First-principles data

compound  space group  method  average of the 10 shortest interatomic distances from the Ca site [angstrom]
CaCuSbTe3  P21/m  DFT-HSE06  3.374